At the r2SCAN+rVV10 level, BiY6As3Se2 (C2/m) shows an interband ε2 (3 eV) of 8.8 and an interband ε2 (5 eV) of 8.8. According to r2SCAN, Rh7Y3Si4 (C2/m) has an interband ε2 (3 eV) of 13 and an interband ε2 (5 eV) of 6.7.